First-principles data

sodium titanium chloride Na2TiCl4 (Pbam); r2SCAN+U; magnetic moment per formula unit 0.00 μB
rubidium perchlorate (RbClO4) (Pnna); r²SCAN; magnetic moment 0.00 μB/formula unit
Ti3Pt3Al2 intermetallic (P63/mcm); GGA-PBE; magnetic moment per formula unit 0.00 μB
TbNiAl2 intermetallic (Cmcm); PBEsol+U+SOC (remark: other calculations of this phase find no net moment); total spin moment 6.21 μB per formula unit